DFT results

crystal	space group	functional	result
NiAuIn	P6<sub>3</sub>/mmc	PET-OMat-S (machine-learned potential)	volume of the unit cell 102.9 Å³; number of formula units Z 2; volume per atom 17.15 Å³
Sr<sub>4</sub>PbSeI<sub>2</sub>	P2/m	r²SCAN	volume of the unit cell 310.7 Å³; number of atoms in the cell 8; volume per atom 38.84 Å³
MnSb<sub>2</sub>O<sub>4</sub>	P4<sub>2</sub>/mbc	r2SCAN+U	volume of the unit cell (Z = 4) 461.4 Å³; volume per atom 16.48 Å³
NaTiS<sub>2</sub> (sodium titanium disulfide)	P-3m1	revTPSS	volume of the unit cell (4 atoms) 71.99 Å³
Cs<sub>6</sub>SnI<sub>2</sub>	P4/mnc	PBE	volume of the unit cell 1510 Å³; number of formula units Z 2
LaPtZn2	R3m	MACE-MPA-0 (machine-learned potential)	volume of the unit cell (hexagonal axes, Z = 3) 258.3 Å³
cinnabar-type mercuric selenide	-	r²SCAN	volume of the unit cell (Z = 3) 167.1 Å³
GdNbSiN<sub>4</sub>	Pna2<sub>1</sub>	r²SCAN	volume of the unit cell 405.2 Å³; number of formula units Z 4; volume per atom 14.47 Å³
Ag<sub>2</sub>SeP	R-3m	PET-OMat-S (machine-learned potential)	volume of the unit cell (hexagonal axes, Z = 3) 231.8 Å³
Gd<sub>4</sub>As<sub>3</sub>	I-43d	r2SCAN+rVV10	volume of the unit cell 677.0 Å³; number of formula units Z 4
EuRuGa<sub>2</sub>	Cmcm	r²SCAN	volume of the unit cell (16 atoms) 314.9 Å³
Y2NbVO8	I-4m2	HSE06	volume of the unit cell (24 atoms) 332.9 Å³
CuCdAlS3	Cm	r2SCAN+rVV10	volume of the unit cell (12 atoms) 242.8 Å³; volume per atom 20.23 Å³
Al<sub>3</sub>N<sub>2</sub>P	I-4m2	HSE06	volume of the unit cell 157.5 Å³; number of atoms in the cell 12
RbCeMnS3	Cmcm	r2SCAN+rVV10	volume of the unit cell 661.4 Å³; number of atoms in the cell 24
SrCaCu<sub>2</sub>As<sub>2</sub>	P-3m1	PBEsol	volume of the unit cell 122.6 Å³; number of formula units Z 1
La<sub>2</sub>Ag<sub>2</sub>O<sub>5</sub>	C2/m	PBEsol	volume of the unit cell (Z = 2) 267.2 Å³
As<sub>2</sub>O<sub>3</sub> (arsenic(III) oxide)	P6<sub>3</sub>mc	TM	volume of the unit cell (20 atoms) 241.2 Å³
Hf<sub>2</sub>NbSn	P4/mmm	r²SCAN	volume of the unit cell (4 atoms) 81.56 Å³
SrCu<sub>3</sub>O<sub>4</sub>	P4/mmm	PBEsol	volume of the unit cell 105.0 Å³; number of atoms in the cell 8
cuprostibite (dicopper antimonide)	-	PET-OMATPES (a learned potential that was trained on r2SCAN), at its own relaxed structure and not DFT's	volume of the unit cell 96.72 Å³; number of atoms in the cell 6
Y<sub>3</sub>Sb<sub>2</sub>As	Immm	SevenNet-l3i5 (machine-learned potential)	volume of the unit cell 339.9 Å³; number of atoms in the cell 12; volume per atom 28.33 Å³
Ru<sub>2</sub>VO<sub>5</sub>	Pmn2<sub>1</sub>	r2SCAN+U	volume of the unit cell 837.6 Å³; number of formula units Z 10; volume per atom 10.47 Å³
SrCd<sub>2</sub>Sb<sub>2</sub>	P-3m1	PBE	volume of the unit cell (Z = 1) 157.1 Å³; volume per atom 31.42 Å³